SnAcCa2N (P4/mmm, #123); r2SCAN+rVV10; interband contribution to ε2 at 3 eV: 13; interband contribution to ε2 at 5 eV: 5.5
Zr4MgS8 (C2/m, #12); r2SCAN; interband contribution to ε2 at 3 eV: 6.2; interband contribution to ε2 at 5 eV: 4.6
Pd3Ca2Ge4Si (P-4m2, #115); r2SCAN; interband contribution to ε2 at 3 eV: 12; interband contribution to ε2 at 5 eV: 7.6
GaPt4La2As3 (P-4m2, #115); r2SCAN; interband contribution to ε2 at 0.5 eV: 61; interband contribution to ε2 at 0.75 eV: 32; interband contribution to ε2 at 1 eV: 22; interband contribution to ε2 at 1.25 eV: 13; interband contribution to ε2 at 1.5 eV: 12; interband contribution to ε2 at 2 eV: 16
CoSi2 (Cmce, #64); r2SCAN; interband contribution to ε2 at 0.5 eV: 36; interband contribution to ε2 at 0.75 eV: 31; interband contribution to ε2 at 1 eV: 30; interband contribution to ε2 at 1.25 eV: 17; interband contribution to ε2 at 1.5 eV: 11; interband contribution to ε2 at 2 eV: 9.9
GaNi5As2 (Immm, #71); r2SCAN; interband contribution to ε2 at 0.5 eV: 70; interband contribution to ε2 at 0.75 eV: 66; interband contribution to ε2 at 1 eV: 38; interband contribution to ε2 at 1.25 eV: 32; interband contribution to ε2 at 1.5 eV: 27; interband contribution to ε2 at 2 eV: 15
IrRu2YB (P4/mmm, #123); r2SCAN; interband contribution to ε2 at 0.5 eV: 24; interband contribution to ε2 at 0.75 eV: 32; interband contribution to ε2 at 1 eV: 23; interband contribution to ε2 at 1.25 eV: 18; interband contribution to ε2 at 1.5 eV: 16; interband contribution to ε2 at 2 eV: 12
Cu2S (Imm2); r2SCAN; interband contribution to ε2 at 0.5 eV: 4.5; interband contribution to ε2 at 0.75 eV: 2.7; interband contribution to ε2 at 1 eV: 2.1; interband contribution to ε2 at 1.25 eV: 1.9; interband contribution to ε2 at 1.5 eV: 1.9; interband contribution to ε2 at 2 eV: 2.2
NiTeF2 (R-3m, #166); r2SCAN+U+rVV10; interband contribution to ε2 at 3 eV: 1.8; interband contribution to ε2 at 5 eV: 0.27
ZnCuTa2 (P4mm, #99); r2SCAN; interband contribution to ε2 at 0.5 eV: 54; interband contribution to ε2 at 0.75 eV: 29; interband contribution to ε2 at 1 eV: 37; interband contribution to ε2 at 1.25 eV: 34; interband contribution to ε2 at 1.5 eV: 22; interband contribution to ε2 at 2 eV: 19
Y3Pd2Sn4 (C2/m); r2SCAN; interband contribution to ε2 at 0.5 eV: 33; interband contribution to ε2 at 0.75 eV: 29; interband contribution to ε2 at 1 eV: 25; interband contribution to ε2 at 1.25 eV: 23; interband contribution to ε2 at 1.5 eV: 20; interband contribution to ε2 at 2 eV: 16
In3La7 (Immm, #71); r2SCAN; interband contribution to ε2 at 0.5 eV: 69; interband contribution to ε2 at 0.75 eV: 54; interband contribution to ε2 at 1 eV: 41; interband contribution to ε2 at 1.25 eV: 35; interband contribution to ε2 at 1.5 eV: 30; interband contribution to ε2 at 2 eV: 25
AuCaBaTe3 (Cmcm, #63); r2SCAN+rVV10; interband contribution to ε2 at 0.5 eV: 17; interband contribution to ε2 at 0.75 eV: 12; interband contribution to ε2 at 1 eV: 9.7; interband contribution to ε2 at 1.25 eV: 5.1; interband contribution to ε2 at 1.5 eV: 2.5; interband contribution to ε2 at 2 eV: 0.84
SrMgAu4Zn2 (R-3m); r2SCAN; interband contribution to ε2 at 0.5 eV: 72; interband contribution to ε2 at 0.75 eV: 35; interband contribution to ε2 at 1 eV: 43; interband contribution to ε2 at 1.25 eV: 32; interband contribution to ε2 at 1.5 eV: 23; interband contribution to ε2 at 2 eV: 11
GaPtNiMg (I-4m2, #119); r2SCAN; interband contribution to ε2 at 0.5 eV: 28; interband contribution to ε2 at 0.75 eV: 41; interband contribution to ε2 at 1 eV: 21; interband contribution to ε2 at 1.25 eV: 18; interband contribution to ε2 at 1.5 eV: 16; interband contribution to ε2 at 2 eV: 14
Sc3Ni2In (P4/mmm); r2SCAN; interband contribution to ε2 at 3 eV: 14; interband contribution to ε2 at 5 eV: 9.9
InCuSe2 (P-4m2, #115); r2SCAN+rVV10; interband contribution to ε2 at 3 eV: 4.0; interband contribution to ε2 at 5 eV: 7.9
In5MgSc2 (Amm2, #38); r2SCAN; interband contribution to ε2 at 3 eV: 17; interband contribution to ε2 at 5 eV: 5.5
InTiHf3 (Cmcm, #63); r2SCAN; interband contribution to ε2 at 3 eV: 13; interband contribution to ε2 at 5 eV: 8.5
Ga2Ni9Ta (P4/mmm, #123); r2SCAN; interband contribution to ε2 at 0.5 eV: 33; interband contribution to ε2 at 0.75 eV: 46; interband contribution to ε2 at 1 eV: 56; interband contribution to ε2 at 1.25 eV: 65; interband contribution to ε2 at 1.5 eV: 63; interband contribution to ε2 at 2 eV: 25
HfMnFe4 (F-43m); r2SCAN; interband contribution to ε2 at 3 eV: 15; interband contribution to ε2 at 5 eV: 9.6
Ga5La10Br4 (I4/mcm, #140); r2SCAN+rVV10; interband contribution to ε2 at 3 eV: 8.7; interband contribution to ε2 at 5 eV: 5.4
Mg2SrSi2 (I4/mmm, #139); r2SCAN; interband contribution to ε2 at 3 eV: 15; interband contribution to ε2 at 5 eV: 6.7
Ru5WTi4 (P4/mmm, #123); r2SCAN; interband contribution to ε2 at 0.5 eV: 45; interband contribution to ε2 at 0.75 eV: 35; interband contribution to ε2 at 1 eV: 36; interband contribution to ε2 at 1.25 eV: 26; interband contribution to ε2 at 1.5 eV: 27; interband contribution to ε2 at 2 eV: 33